Calculated properties

When Co2O(PO4) (I41/amd) is calculated with r2SCAN+U, the avg. spin splitting (VBM − 1 eV to VBM) is 0.049 eV, the average spin splitting in the lowest 1 eV of unoccupied states is 0.079 eV, the highest degree of spin polarisation of an electric current is 30 % and the stabilization energy of the best altermagnetic state over the best competing magnetic state is 14 meV per magnetic atom.